Simulation summary

r2SCAN meta-GGA predicts that cubic Ir$_{2}$HfMg [Fm$\bar{3}$m] has a formation energy of -0.91 eV/atom.
r2SCAN+rVV10 predicts that Pnma GeSe(001) on Pnma YF3(010) has a work of separation of 0.25 J/m², a shortest distance across of 2.80 Å and an interface dipole of -0.40 eV.
TM predicts that Cd replacing In ($\mathrm{Cd_{In}}$) (site 1 of 2) in rhombohedral In$_{3}$Te$_{4}$ [R$\bar{3}$m] (1 in 12) (remark: doubtful: it includes the strain energy of another functional's geometry) has a substitution energy of 0.06 eV.
r2SCAN meta-GGA predicts that cubic ReHoSr$_{2}$O$_{6}$ [Fm$\bar{3}$m] has an absorption of a small sphere in water (400 to 700 nm) of 0.15 μm²/μm³ and an absorption of a small sphere in water (700 to 1350 nm) of 1.9 μm²/μm³.
r2SCAN meta-GGA gives trigonal AuAgLa$_{2}$Ge$_{2}$ [P3m1] a colour CIELAB (L*) of 74, a colour CIELAB (a*) of 5, a colour CIELAB (b*) of 1 and a colour CIELAB (C*) of 5.
r2SCAN+rVV10 with HSE06 band edges predicts that Mg replacing In ($\mathrm{Mg_{In}}$) in orthorhombic In$_{2}$SrSe$_{4}$ [Fddd] (site 32h at 0.09 0.0 0.95) (remark: further charges may be stable) has a unpaired electrons (charge 0) of 1 and a unpaired electrons (charge -1) of 0.00.
r2SCAN meta-GGA gives Zr3GaAl3 [C2/m] a reflectance (450 nm) of 46 %, a reflectance (550 nm) of 47 %, a reflectance (633 nm) of 49 % and a reflectance (650 nm) of 49 %.
r2SCAN+rVV10 shifted to the HSE06 gap predicts that LiTlO [R-3m] has a refractive index at long wavelengths of 2.72, an electronic permittivity of 7.39, a refractive index at 589 nm of 3.24, a birefringence at long wavelengths of 0.214, a birefringence at 589 nm of 0.475 and an onset of direct absorption at 1 per μm of 2.43 eV.
HSE06 + SOC gives AlAs0.1875Sb0.8125/Al0.625Ga0.375Sb on InAs(001) an electron barrier from the first layer into the second of 0.111 eV, a hole barrier from the first layer into the second of -0.301 eV, a theoretical first layer's gap of 1.472 eV and a theoretical second layer's gap of 1.282 eV.
r2SCAN+rVV10 predicts that hexagonal CdS(0001)B on a cubic InAs(111)A substrate has a work of separation of 1.42 J/m², a shortest distance across of 2.58 Å and an interface dipole of 0.150 eV.
DFT (PBEsol) gives tetragonal Mn$_{2}$Cd$_{3}$SeTe$_{4}$ [I$\bar{4}$m2] (remark: not the ground state) a net magnetic moment of 1.00 μB/atom.
HSE06 hybrid DFT gives a random solid solution of GdAl$_{0.625}$Ti$_{0.375}$O$_{3}$ [Pnma] a theoretical band gap of 2.37 eV.